{"compound": "Ba2InSbSe5", "space_group": "Cmc21", "method": "DFT (LDA)", "calculated minimum direct energy gap [eV]": 1.15}
{"compound": "Rb2NiCr2Te4", "space_group": "Fmmm", "method": "r2SCAN+rVV10", "bulk modulus [GPa]": 19}
{"compound": "TaMo5", "space_group": "P2/m", "system": "-1% axial strain in the [100] direction", "method": "hybrid DFT (HSE06)", "calculated bandgap [eV]": 0.00}
{"compound": "Hf6C5O", "space_group": "C2/m", "method": "DFT (r2SCAN)", "formation enthalpy [eV/atom]": -1.42}
{"compound": "MgPt7", "space_group": "Fm-3m", "method": "DFT (r2SCAN)", "magnesium electric field gradient (Vzz) [×10²¹ V/m²]": 0.00}
{"compound": "Gd2Ir3Ge5", "space_group": "Ibam", "method": "DFT (r2SCAN)", "DOS at EF [per eV per atom]": 0.34}
{"compound": "Zr5Te4(110) on Ta2B(101)", "method": "r2SCAN+rVV10", "work of separation W_sep [J/m^2]": 2.53, "shortest distance across the interface [Å]": 2.44, "contact potential difference (CPD) [eV]": -0.06}
{"compound": "TiV3Ru2Si4", "space_group": "Amm2", "method": "DFT (r2SCAN)", "DOS within ~0.4 eV of EF [states/eV per atom]": 0.871}
{"compound": "SnTe3O8", "space_group": "Ia-3", "system": "Er atom occupying a Te lattice site", "method": "r2SCAN with HSE06 band edges", "remark": "further charges may be stable", "number of unpaired spins in the +3 charge state (4f electrons not counted)": 0.00, "number of unpaired spins in the 0 charge state (4f electrons not counted)": 1, "number of unpaired spins in the -1 charge state (4f electrons not counted)": 0.00}
{"compound": "Mn3Fe2Pd", "space_group": "P3m1", "method": "hybrid DFT (HSE06)", "remark": "not the ground state", "DOS within ~0.2 eV of EF [states/eV per atom]": 0.383, "spin polarisation near the Fermi level [%]": -36.61, "highest spin moment of any atom [μ_B]": 4.278}
{"compound": "ordered ScTe0.5S0.5", "space_group": "P4/mmm", "method": "rSCAN", "average volume per atom [Å^3/atom]": 21.9}
{"compound": "C4H6ON2S2", "space_group": "P-1", "method": "r2SCAN+rVV10", "bulk-to-shear modulus ratio": 3.06, "speed of longitudinal sound waves [km/s]": 3.21, "transverse wave speed cT [km/s]": 1.53, "average sound velocity [km/s]": 1.72, "Debye temperature TD [K]": 229, "minimum lattice thermal conductivity κ_min [W/(m·K)]": 0.70}
{"compound": "ζ-Fe2N-structured V2C(111)–Bi(0001) interface", "method": "r2SCAN+rVV10", "work of separation W_sep [J/m^2]": 1.81, "wetting angle θ [degrees]": 0, "interlayer distance at the interface [Å]": 1.35}
{"compound": "Ba6Si2O(010)", "space_group": "P21/c", "system": "Ba-terminated, with Ba and Si beneath", "method": "DFT (r2SCAN)", "calculated band gap at the surface [eV]": 0.00}
{"compound": "Ag2MgSiS4", "space_group": "I-4", "method": "DFT (r2SCAN)", "ordinary refractive index": 2.316, "refractive index for polarisation parallel to the c-axis": 2.239}
{"compound": "HgGa4As4Se", "space_group": "R3m", "system": "Si on Ga's site, site 3a at 0 0 0.4", "method": "hybrid DFT (HSE06)", "transition level ε(+/0) measured from the VBM [eV]": 0.98, "transition level ε(+/0) measured down from the CBM [eV]": 0.00}